DFT results

Boltzmann equation in PET-MAD, on a structure that the potential relaxed and DFT didn't, with Sc's mass set to 102.9 predicts that LaScSe$_3$ (Pnma) (temperature: 300, grain: 10, mass of: Sc, mass: 102.9) has a wave-like tunneling fraction of κ$_L$ at 300 K from the Boltzmann transport equation with a machine learning potential and one element's atomic mass altered of 15.31 %, a four-phonon scattering fraction for heat-carrying phonons at 300 K (BTE, MLIP, one element's mass changed) of 8.6 %, a phonon MFP at 50% κ$_L$ accumulation at 300 K from the MLIP-based BTE with the atomic mass of one element modified of 7.8 nm, a κ$_{lat}$(300 K) along the a axis from the BTE with MLIP force constants and mass substitution on one element of 1.05 W/m·K, a κ$_{ph}$,b (300 K, BTE with an ML potential, modified mass for one atomic species) of 1.84 W/m·K and a κ$_{lat}$,c (300 K, BTE, ML potential, mass substitution on one element) of 1.12 W/m·K.